Pt2Cu3 in #12; PBEsol; volume of the unit cell (Z = 2): 129.7 Å³
ScInN2 in Pna21; r2SCAN; unit cell volume: 239.0 Å³; number of atoms in the cell: 16; volume per atom: 14.94 Å³
In5N2As3 in I-4m2; r2SCAN; unit cell volume (Z = 2): 448.4 Å³
Ba3Mg3AsP2H3 in R3; HISS; conventional cell volume (hexagonal axes): 774.1 Å³; number of atoms in the cell: 36; volume per atom: 21.50 Å³
Sn3VO5 in #14; r2SCAN; unit cell volume (72 atoms): 1148 Å³
Na2Cu2MnS4 in C2/m; r2SCAN; cell volume (18 atoms): 321.5 Å³
SrH2S2 in P-3m1; r²SCAN+D3(BJ); unit cell volume: 108.0 Å³; number of atoms in the cell: 5
Sc2SbSe in #62; PBEsol; volume of the unit cell: 360.2 Å³; number of atoms in the cell: 16
Ba3Zn2Ge2 in #71; r2SCAN; unit cell volume: 433.9 Å³; number of formula units Z: 2
Na2Ga2O2SSe in #6; MACE-MPA-0 (machine-learned potential); volume of the conventional unit cell (Z = 1): 158.2 Å³; volume per atom: 19.78 Å³
hexagonal Pd2Ge; MACE-MPA-0 (machine-learned potential); unit cell volume (9 atoms): 139.3 Å³
CdPbSe2 in P4mm; rVV10; conventional cell volume: 115.8 Å³; number of formula units Z: 1
HfTiSb in #129; r2SCAN; cell volume V (6 atoms): 120.4 Å³; volume per atom: 20.07 Å³
InAl5P3Sb3 in #156; HSE06; volume of the unit cell: 305.8 Å³; number of formula units Z: 1; volume per atom: 25.49 Å³
ZrIrSn in P-62m; r²SCAN+SOC; unit cell volume: 173.5 Å³; number of atoms in the cell: 9
Sr5Cu6ThO12 in C2/m; r2SCAN; cell volume V: 635.0 Å³; number of atoms in the cell: 48
VSi2O6 in #5; r²SCAN+U; cell volume V (18 atoms): 250.0 Å³; volume per atom: 13.89 Å³
LuOCl in Pmmn; optB86b-vdW; cell volume V (6 atoms): 124.9 Å³
YPt2NiB in #123; r²SCAN+rVV10; unit cell volume: 74.10 Å³; number of formula units Z: 1
Ta2Ir in #140; LDA; conventional cell volume (12 atoms): 202.4 Å³
RuMnTe4 in #10; r²SCAN+rVV10; volume of the conventional unit cell (Z = 1): 149.8 Å³; volume per atom: 24.97 Å³
Li3As in P63/mmc; PET-MAD-S 1.6 (machine-learned potential); cell volume V (8 atoms): 127.3 Å³
Cs2InBiCl6 in Fm-3m; PBE; unit-cell volume: 1512 Å³; number of formula units Z: 4; volume per atom: 37.81 Å³
CsNa2Cl3 in P-3m1; LDA; unit-cell volume (Z = 1): 151.3 Å³